1. ordered Nb3Se0.5S0.5 (space group Pm-3): MS-PBEl (remark: doubtful: it includes the strain energy of another functional's geometry) mixing enthalpy with respect to Pm-3n Nb3S and Pm-3n Nb3Se 5.852 meV/atom